1. CsRbCu2F8 (space group I-4): DFT (r2SCAN) energy above hull 57 meV/atom, cohesive energy 3.50 eV/atom, density 4.19 g/cm³